Calculated properties

[r2SCAN+rVV10 with HSE06 band edges] interface between Nb(110) and polar orthorhombic hafnia-structured HfO₂(100): n-type Schottky barrier height = 1.73 eV
[r²SCAN] Be₂F₅Fr (No. 5): energy above the convex hull = 10 meV per atom, calculated density = 4.28 g/cm3, formation energy E_f calculated with spin–orbit coupling (SOC) = -3.417 eV/atom
[HSE] Ag2B2TeS2Se (C2): calculated energy band gap = 1.94 eV
[r²SCAN] PPdRh (No. 62): interband ε_2 at 3 eV = 16, interband ε_2 at 5 eV = 9.4
[r2SCAN+rVV10] cubic DyH₂(111)/tetragonal InGaSb₂(112) [zincblende (110)], lattice match 3: shortest interatomic distance across the interface = 2.81 Å, potential step due to the interface dipole = -1.33 eV
[r²SCAN] Pd2SnBi (Pmmn): reflectance (λ = 450 nm) = 60 %, reflectance (λ = 550 nm) = 68 %, reflectance (λ = 633 nm) = 73 %, reflectance (λ = 650 nm) = 74 %
[r2SCAN+rVV10] H₂NaO₄Sb (No. 14): bulk modulus K = 80 GPa
[r²SCAN] Al₃CuLa (No. 107): electrical resistivity at 300 K = 14.0 μΩ-cm
[r²SCAN] Pd2Au (C2/c): magnitude of the Pd spin magnetic moment with spin-orbit coupling = 0.13 μ_B, total spin magnetization with SOC = 0.27 μB per formula unit
[r²SCAN] CuSn (Cmcm): Drude plasma energy ħΩ_p = 8.24 eV, rms electron group velocity at E_F = 12.5 ×10⁵ m/s, resistivity–mean free path product (ρλ) = 9.39 ×10⁻¹⁶ Ω m², min. plasma freq. = 7.37 eV, maximum Drude plasma frequency = 8.99 eV, ρ_0λ along the best axis = 8.00 ×10⁻¹⁶ Ω m²
[LDA (VWN)] CaMn₂Sb₂ (No. 164), (0001) biaxial strain, ε = +2% (remark: not the ground state): total magnetic moment per atom = 1.15 Bohr magnetons per atom
[GGA-PBEsol] AuMgSb (No. 216) (remark: without LO-TO splitting): ω_max(Γ) = 198 cm^-1
[TASK] MoSe₄Ta₂Te₂ (No. 187): N(E) within ~0.2 eV of E_F = 0.603 states/eV per atom
[r2SCAN+rVV10] potassium hexabromoosmate (No. 139): maximum integrated spin magnetization within an atomic sphere = 1.23 μ_B
[r2SCAN+rVV10] glassy Al₀.₇₄Si₀.₂₆O₁.₃₇₅N₀.₁₇ (remark: a learned potential made the glass): clamped-ion relative permittivity = 2.84, static dielectric constant = 7.74
[G0W0@r2SCAN] InScTe₃ (No. 36): calculated difference between the direct and fundamental G0W0 band gaps without excitonic effects = 0.09 eV
[r²SCAN] LaPd4S2 (P42/mnm): resistivity–mean free path product along the worst axis = 39.7 ×10⁻¹⁶ Ω m²
[r2SCAN+U+rVV10] TbMnInBr6 (P-31c): Tb 5d orbital occupancy per atom = 1.7, Mn 3d orbital occupancy per atom = 5.2, Mn 3d-band center vs. VBM (occupied states) = -3.90 eV, In 5s orbital occupancy per atom = 2.0, In 5s-band center vs. VBM (occupied states) = -2.24 eV, In 5p orbital occupancy per atom = 0.8
[rMS-RPBEl] Pt4Si5Ge3 (P-43m): enthalpy of formation = -0.40 eV/atom
[r2SCAN+rVV10] BrTe₂ThTl (No. 11): m*_DOS (electrons) = 2.1 m_0, effective density of states in the conduction band at room temperature = 7.4e+19 per cm³, energy distance from the lowest conduction band to the next = 0.27 eV, hole effective mass = 0.96 m_0, m_dh* = 2.0 m_0, effective density of states for holes at room temperature = 6.8e+19 per cm³
[GGA-PBEsol] Cd₂SSe (No. 122): lowest optical phonon frequency at Γ (imaginary shown as negative) = 45.19 cm^-1, average κ_L at room temperature = 9.056 W m⁻¹ K⁻¹, κ_L (⊥ c, 300 K) = 8.711 W m⁻¹ K⁻¹, lattice thermal conductivity parallel to c (300 K) = 9.746 W m⁻¹ K⁻¹, lattice thermal conductivity (κ_xx + κ_yy + κ_zz)/3 at room temperature with one isotope per element = 9.368 W m⁻¹ K⁻¹
[HSE06 + SOC] In0.8125Ga0.1875As0.0625P0.9375/In0.4375Al0.5625As0.5P0.5 on InP(001): VBO (first layer − the second layer) = 0.043 eV, calculated bandgap of the first layer = 1.317 eV, calculated bandgap of the second layer = 1.751 eV
[MACE-MPA-0 (machine-learned potential)] gadolinium arsenate (No. 88): V/N = 12.5 Å^3/atom
[r²SCAN] Ga-doped WSi₂(110)/Si(001) interface (Ga on Si site), 1.12×10¹⁴/cm² (remark: an idealized interface; this method failed its lab check): segregation energy relative to bulk silicon = -1.05 eV, energy of segregation to the interface from within WSi₂ = -0.83 eV, E(impurity in WSi₂) − E(impurity in Si) = -0.21 eV, dopant-induced shift of the electron Schottky barrier = -0.04 eV
[a dielectric-dependent hybrid + SOC] β-(InₓGa₁₋ₓ)₂O₃ (x = 0.125)/β-(AlₓGa₁₋ₓ)₂O₃ (x = 0.375) heterojunction, pseudomorphic on β-Ga₂O₃(010): CBO (second layer − the first layer) = 1.009 eV, calculated bandgap of the first layer = 4.846 eV, calculated bandgap of the second layer = 5.781 eV
[r²SCAN] AlFe₅Ti₆ (No. 71), under an applied pressure of 8 GPa: calculated energy band gap = 0.00 eV
[r2SCAN+rVV10] interface between Ta(110) and MgO(001): interfacial spacing d = 2.54 Å
[r²SCAN] O₆Sc₂Se (No. 150), absolute temperature 300 K: cubic anharmonic force as a percentage of the harmonic force at classical thermal displacements = 12, percentage share of four-phonon interactions in the scattering of heat-conducting phonons = 3, 100 × κ_C/(κ_P + κ_C) = 10
[PBEsol+DMFT at 600 K with a fixed double counting] Co3Cu3H2 (P-3m1), double counting: fixed, bands: pbesol, kelvin: 600: minimum of the magnetic-ion character at the VBM and at the CBM (DMFT, 0 if gapless or if the gap is set by a wide band) = 0.00 %
[r2SCAN+rVV10] Ba3ScTe5 (P63/mcm): Re(ε) at 633 nm = 8.3, ε″(633 nm) = 1.5
[r2SCAN+rVV10] AsMgS₃ (No. 12): specific isochoric heat capacity c_v at T = 298 K = 0.565 kJ/(kg K)
[r²SCAN] GdLi₃Sb₂ (No. 164): rms vibrational amplitude of lithium in the c direction at 298 K = 0.153 Å, Li RMS displacement ⊥ c at 298 K = 0.137 Å, rms vibrational amplitude of gadolinium in the c direction at 298 K = 0.087 Å, Gd RMS displacement ⊥ c at 298 K = 0.092 Å, rms vibrational amplitude of antimony in the c direction at 298 K = 0.094 Å, Sb RMS displacement ⊥ c at 298 K = 0.088 Å